{"compound": "orthorhombic AsMoPTa", "space_group": "Imm2, #44", "method": "optPBE-vdW", "conventional cell volume [Å³]": 130.6, "number of formula units Z": 2}
{"compound": "trigonal AsCa2F", "space_group": "P-3m1, #164", "method": "r2SCAN", "unit cell volume (4 atoms) [Å³]": 95.36, "volume per atom [Å³]": 23.84}
{"compound": "orthorhombic Ba2S3", "space_group": "Immm, #71", "method": "PBE", "unit cell volume (Z = 2) [Å³]": 311.5}
{"compound": "trigonal Au2Ca3Sb4Zn2", "space_group": "P-3m1, #164", "method": "PBEsol", "unit cell volume [Å³]": 273.8, "number of formula units Z": 1}